Co3Al2 (space group R-3m) (+0.8% uniaxial strain along [0001]) was studied in DFT (r2SCAN), where its D(E) averaged from about 0.2 eV below to about 0.2 eV above E$_F$ equals 0.596 states/eV per atom, its spin polarization near E$_F$ equals -36.90 %, its max. atomic spin moment m$_s$ equals 1.272 μB, its energy difference ΔE with respect to the unstrained lattice equals 0.705 meV/atom and its uniaxial stress (tension positive) equals 2.209 GPa.

Within r2SCAN+D3(BJ), a neutral N interstitial in Y$_2$Sc$_2$GaN$_5$ (space group R3m, No. 160) (30-atom cell, μ$_i$ = μ$_i$(pure element)) is found to have an E$_f$ of 2.3 eV.

Within DFT (r2SCAN), AgBiGe$_2$O$_6$ (space group C2/c, No. 15) is found to have an effective mass of holes in a direction inclined at 28° to [101] of 2.5 m₀, a hole effective mass along the b axis of 4.2 m₀ and an effective mass of holes in a direction inclined at 7° to [10$\bar{1}$] of 5.3 m₀.

Within HSE06 + SOC, hole-type charge carriers in CdIn$_4$P$_4$Se (space group R3m, No. 160) is found to have an absolute Seebeck coefficient S(T = 300 K) at doping level N = 1e+18 cm⁻³ of 446 μV K⁻¹, an absolute Seebeck coefficient S(T = 300 K) at doping level N = 1e+19 cm⁻³ of 258 μV K⁻¹, an absolute Seebeck coefficient S(T = 300 K) at doping level N = 1e+20 cm⁻³ of 118 μV K⁻¹ and an absolute Seebeck coefficient S(T = 300 K) at doping level N = 1e+21 cm⁻³ of 37 μV K⁻¹.